Calculations on SrMn(AsO₄)₂ in C2/m with r²SCAN+U yield a main component Vzz of the EFG tensor at Sr of -8.86 ×10²¹ V/m², a ηQ(Sr) of 0.31, a magnitude of e²qQ/h at the Sr site of 65.4 MHz, a highest zero-field quadrupole resonance frequency of the Sr nuclei of 10.8 MHz, a main component Vzz of the EFG tensor at Mn of -3.26 ×10²¹ V/m² and a ηQ(Mn) of 0.24.
Calculations on Fe₂ZnAl₃ in P4/mmm with DFT (r2SCAN) yield a main component Vzz of the EFG tensor at Fe of 1.81 ×10²¹ V/m², a ηQ(Fe) of 0.00, a main component Vzz of the EFG tensor at Zn of -3.59 ×10²¹ V/m², a ηQ(Zn) of 0.00, a magnitude of e²qQ/h at the Zn site of 10.6 MHz and a highest zero-field quadrupole resonance frequency of the Zn nuclei of 3.17 MHz.
Calculations on Ti₂PdAuAl₂ in P-6m2 with DFT (r2SCAN) yield a main component Vzz of the EFG tensor at Ti of -5.97 ×10²¹ V/m², a ηQ(Ti) of 0.00, a magnitude of e²qQ/h at the Ti site of 35.7 MHz, a highest zero-field quadrupole resonance frequency of the Ti nuclei of 7.64 MHz, a main component Vzz of the EFG tensor at Pd of 5.70 ×10²¹ V/m² and a ηQ(Pd) of 0.00.
With DFT (r2SCAN), we obtain for NaBe₂GaF₈ in C2/m a main component Vzz of the EFG tensor at Na of -1.83 ×10²¹ V/m², a ηQ(Na) of 0.26, a magnitude of e²qQ/h at the Na site of 4.59 MHz, a highest zero-field quadrupole resonance frequency of the Na nuclei of 2.32 MHz, a main component Vzz of the EFG tensor at Be of -0.48 ×10²¹ V/m² and a ηQ(Be) of 0.12.
With DFT (r2SCAN), we obtain for Sr₂Pt₅Ge₄ in Fmmm a main component Vzz of the EFG tensor at Sr of 2.70 ×10²¹ V/m², a ηQ(Sr) of 0.92, a magnitude of e²qQ/h at the Sr site of 19.9 MHz, a highest zero-field quadrupole resonance frequency of the Sr nuclei of 3.08 MHz, a main component Vzz of the EFG tensor at Ge of -8.52 ×10²¹ V/m² and a ηQ(Ge) of 0.53.
Calculations on MgHg₃Te₄ in Pmn2₁ with r²SCAN+rVV10 yield a main component Vzz of the EFG tensor at Mg of 0.024 ×10²¹ V/m², a ηQ(Mg) of 0.00, a magnitude of e²qQ/h at the Mg site of 0.117 MHz and a highest zero-field quadrupole resonance frequency of the Mg nuclei of 0.035 MHz.
With r²SCAN+rVV10, we obtain for CsCuUSe₃ in Cmcm a main component Vzz of the EFG tensor at Cs of 6.10 ×10²¹ V/m², a ηQ(Cs) of 0.71, a magnitude of e²qQ/h at the Cs site of 0.506 MHz, a highest zero-field quadrupole resonance frequency of the Cs nuclei of 0.103 MHz, a main component Vzz of the EFG tensor at Cu of -0.58 ×10²¹ V/m² and a ηQ(Cu) of 0.47.
Calculations on Sc₂Ru₆BC in Fm-3m with DFT (r2SCAN) yield a main component Vzz of the EFG tensor at C of 0.00 ×10²¹ V/m².
Calculations on Sr₃FeTiO₇ in I4mm with r²SCAN+U yield a main component Vzz of the EFG tensor at Fe of -2.39 ×10²¹ V/m², a ηQ(Fe) of 0.00, a main component Vzz of the EFG tensor at Ti of 0.96 ×10²¹ V/m², a ηQ(Ti) of 0.00, a magnitude of e²qQ/h at the Ti site of 5.74 MHz and a highest zero-field quadrupole resonance frequency of the Ti nuclei of 1.23 MHz.
Calculations on YbRh₃B₂ in P6/mmm with DFT (r2SCAN) yield a main component Vzz of the EFG tensor at Rh of 3.32 ×10²¹ V/m², a ηQ(Rh) of 0.59, a main component Vzz of the EFG tensor at B of 0.05 ×10²¹ V/m², a ηQ(B) of 0.00, a magnitude of e²qQ/h at the B site of 0.053 MHz and a highest zero-field quadrupole resonance frequency of the B nuclei of 0.027 MHz.
Calculations on SrYNi2P2 in P-3m1 with DFT (r2SCAN) yield a main component Vzz of the EFG tensor at Ni of 4.11 ×10²¹ V/m², a ηQ(Ni) of 0.00, a magnitude of e²qQ/h at the Ni site of 16.1 MHz, a highest zero-field quadrupole resonance frequency of the Ni nuclei of 8.06 MHz, a main component Vzz of the EFG tensor at P of -0.57 ×10²¹ V/m² and a ηQ(P) of 0.00.
Calculations on Tl₃Bi₃UTe₈ in R-3m with r²SCAN+rVV10 yield a main component Vzz of the EFG tensor at Tl of -4.38 ×10²¹ V/m², a ηQ(Tl) of 0.28, a main component Vzz of the EFG tensor at Bi of 9.63 ×10²¹ V/m², a ηQ(Bi) of 0.30, a magnitude of e²qQ/h at the Bi site of 98.3 MHz and a highest zero-field quadrupole resonance frequency of the Bi nuclei of 16.3 MHz.
Calculations on Ti₄CoRh₃ in P4/mmm with DFT (r2SCAN) yield a main component Vzz of the EFG tensor at Co of 2.13 ×10²¹ V/m², a ηQ(Co) of 0.00, a magnitude of e²qQ/h at the Co site of 21.6 MHz and a highest zero-field quadrupole resonance frequency of the Co nuclei of 4.63 MHz.
With DFT (r2SCAN), we obtain for TaCoGa in P-6m2 a main component Vzz of the EFG tensor at Ta of -29.3 ×10²¹ V/m², a ηQ(Ta) of 0.00, a magnitude of e²qQ/h at the Ta site of 2246 MHz, a highest zero-field quadrupole resonance frequency of the Ta nuclei of 481 MHz, a main component Vzz of the EFG tensor at Co of 6.93 ×10²¹ V/m² and a ηQ(Co) of 0.08.
With r²SCAN+rVV10, we obtain for RbPbPaS4 in Imma a main component Vzz of the EFG tensor at Pa of 33.4 ×10²¹ V/m² and a ηQ(Pa) of 0.47.
Calculations on Mn5CuAl6 in Cmmm with DFT (r2SCAN) yield a main component Vzz of the EFG tensor at Cu of 2.96 ×10²¹ V/m², a ηQ(Cu) of 0.17, a magnitude of e²qQ/h at the Cu site of 15.7 MHz and a highest zero-field quadrupole resonance frequency of the Cu nuclei of 7.91 MHz.